DFT results

Within r²SCAN+U, orthorhombic NiPtO4 [Cmmm] is found to have an average Bader volume of Ni of 8.0 Å^3, an average Bader volume of Pt of 11.5 Å^3 and an average Bader volume of O of 10.8 Å^3.